Computed values

HfPd2In (P4/mmm), neutral indium antisite on the palladium site (In_Pd), 32-atom simulation cell, with respect to the elemental phases
functional: HSE06
remark: doubtful: it includes the strain energy of another functional's geometry
defect formation energy: 1.79 eV

Ca2ScAg2 (P4/mbm)
functional: r2SCAN
K_0: 46 GPa

K2Rh2SnO6 (C2/m)
functional: r2SCAN
r2SCAN band gap before spin-orbit correction: 2.14 eV

γ-orthorhombic boron(001) surface, B-terminated, with B and 3 B beneath, from the bulk band edges
functional: r2SCAN
surface ionization potential: 4.93 eV

YCu2Al4 (Pnma)
functional: r2SCAN
λ_dip (reflectance): 720 nm
R at the reflectance dip: 52 %

P63mc BeO(10-10) on R3m InSe(0001)
functional: r2SCAN+rVV10
work of interfacial separation: 0.285 J m-2
minimum atom–atom distance between film and substrate: 3.11 Å
interface dipole: -0.0176 eV

MgFe4(PO4)4 (P-1)
functional: r2SCAN+U
DOS effective mass m_d* of the conduction band: 21 m0
effective density of states in the conduction band at room temperature: 2.4e+21 cm⁻³
energy of the next same-spin conduction band above the lowest conduction band: 0.07 eV
m_h* (DOS): 19 m0
valence band effective density of states N_v at room temperature: 2.2e+21 cm⁻³
energy offset ΔE to the next same-spin valence band: 0.03 eV

Sm2Ru3Si5 (P4/mnc)
functional: r2SCAN
free-carrier plasma frequency: 1.55 eV
root mean square (RMS) electron velocity on the Fermi surface: 2.56 ×10⁵ m/s
ρ·λ: 55.6 ×10⁻¹⁶ Ω m²
minimum plasma frequency: 1.42 eV
largest principal plasma frequency: 1.77 eV
best-axis ρλ: 44.0 ×10⁻¹⁶ Ω m²

ordered Hf0.5Zr0.5Si (Amm2)
functional: r2SCAN
remark: metallic, and in good metals electrons carry most of the heat
electronic thermal conductivity κ_e at room temperature estimated using the Wiedemann-Franz law: 57 W/(m·K)
B/G: 1.55
longitudinal acoustic velocity: 6.07 km s⁻¹
sound velocity v_T (shear mode): 3.58 km s⁻¹
average sound speed v_avg: 3.96 km s⁻¹
characteristic Debye temperature Θ: 457 K
minimum lattice thermal conductivity: 1.1 W/(m·K)

Mg2HfTiN4 (P2/m), electrons in the conduction band
functional: HSE06+SOC
peak relaxation-time-normalized power factor at room temperature with S at least 100 μV K⁻¹ in absolute value: 9.6 ×10¹⁰ W/(m K² s)

TiW2Ga2B4 (Immm), neutral gallium vacancy (V_Ga), μ_Ga at the Ga-rich limit
functional: r2SCAN
defect formation energy: 0.43 eV

BaCo2AsP (I4mm)
functional: r2SCAN
Co quadrupolar coupling constant C_Q (absolute value): 17.4 MHz
highest Co NQR frequency: 3.63 MHz
principal component of the electric field gradient at the arsenic site: -0.21 ×10²¹ V/m²
asymmetry parameter of the electric field gradient at As: 0.00
As quadrupolar coupling constant C_Q (absolute value): 1.61 MHz
highest As NQR frequency: 0.803 MHz

hafnium-oxygen glass (33.3 at.% Hf and 66.7 at.% O), substitutional titanium on the hafnium site (Ti_Hf), mean of the individual site values
functional: HSE06
remark: this method missed its lab check; a learned potential made the glass; only 1 of 6 sites gave a value
vertical transition level (0 → +1) relative to the valence band maximum: -0.22 eV
E_C − E_t, vertical transition 0 → +1: 5.86 eV
vertical transition level (-1 → -2) relative to the valence band maximum: 5.96 eV
E_C − E_t, vertical transition -1 → -2: -0.33 eV

ZnCrPa2O8 (C2/m)
functional: r2SCAN shifted to the HSE06 gap
n (λ = 589 nm, E at 26° to c): 2.33
real part of the refractive index for E ∥ b at 589 nm: 2.34
real part of the refractive index at 589 nm with the electric field 24° off the a axis: 2.49

Ga6AlAs7 (I-4m2)
functional: r2SCAN
shear elastic modulus: 47 GPa
elastic modulus: 117 GPa

ZrMnAl (Imma)
functional: r2SCAN
free-carrier plasma frequency: 3.29 eV
root mean square (RMS) electron velocity on the Fermi surface: 3.23 ×10⁵ m/s
ρ·λ: 16.1 ×10⁻¹⁶ Ω m²
minimum plasma frequency: 2.86 eV
largest principal plasma frequency: 3.70 eV
best-axis ρλ: 13.1 ×10⁻¹⁶ Ω m²